DFT results

Within MS-PBEl, GaAlAsSb (P3m1) is found to have a cell volume V of 316.4 Å³, a number of formula units Z of 3 and a volume per atom of 26.37 Å³.